DFT results

With TPSSh, we obtain for GdScO3 (P63/mmc) (remark: other calculations of this phase find no net moment) a total magnetic moment per formula unit of 7.0 μB. With TASK, we obtain for CsTbS2 (R-3m) (remark: other calculations of this phase find no net moment) a net magnetic moment per formula unit of 6.0 μB. Calculations on Li2RuTeO6 (Pnn2) with r2SCAN yield a magnetic moment of 2.0 μB per formula unit. With r2SCAN+rVV10, we obtain for LaPtCd2 (Cmcm) a magnetic moment of 0.00 μB per formula unit. With r2SCAN, we obtain for Li5Ni2H13 (P3m1) a magnetic moment of 0.00 μB/formula unit. Calculations on GaAl3Sb4 (R3m) with r2SCAN+rVV10 yield a magnetic moment of 0.00 μB/formula unit. With PW91, we obtain for HFeSe2 (Pnnm) (remark: another spin order may be lower) a magnetic moment of 0.94 μB per formula unit. Calculations on NiPd2F6 (Pbca) with r2SCAN+U yield a total spin moment of 0.00 μB per formula unit. Calculations on MgSc2S4 thiospinel with r2SCAN+rVV10 yield a magnetic moment of 0.00 μB/formula unit. With vdW-DF3-opt2, we obtain for LiNO3·H2O (Imm2) a net moment per formula unit of 0.00 μB. Calculations on MgHgZn2Se4 (I-42m) with r2SCAN+rVV10 yield a net magnetic moment per formula unit of 0.00 μB. Calculations on GdSc2InO6 (P-3m1) with B3LYP (remark: another spin order may be lower) yield a total magnetic moment of 7.0 μB per formula unit. With r2SCAN, we obtain for CuPbF6 (R-3) (remark: another spin order may be lower) a magnetic moment of 1.00 μB/formula unit. With r2SCAN+rVV10, we obtain for YMnPO (P4/nmm) a magnetic moment per formula unit of 0.00 μB. With r2SCAN, we obtain for RhTlInPb (C222_1) a total magnetic moment of 0.00 μB/formula unit. Calculations on Cd4MnS5 (R3m) with r2SCAN yield a total spin moment per formula unit of 0.00 μB. With rSCAN, we obtain for FeBi (Cmcm) (remark: not the ground state) a magnetic moment per formula unit of 0.00 μB. With r2SCAN, we obtain for K5TcO4F2 (Amm2) a magnetic moment of 0.00 μB/formula unit. Calculations on pyrite-type PbO2 (Pa-3) with r2SCAN yield a magnetic moment per formula unit of 0.00 μB. With r2SCAN, we obtain for V2Pt6B (Fm-3m) (remark: another spin order may be lower) a total magnetic moment of 5.02 μB/formula unit. Calculations on Fe5Rh (C2/m) with MGGAC yield a magnetic moment of 14.97 μB/formula unit. With PBEsol, we obtain for ScMg3W6Si8 (P1) a magnetic moment per formula unit of 0.00 μB. With r2SCAN+rVV10, we obtain for NbIBr3 (C2/m) a net magnetic moment of 0.00 μB per formula unit. With r2SCAN, we obtain for Pd5Zn2In2 (P-3m1) a magnetic moment of 0.00 μB/formula unit.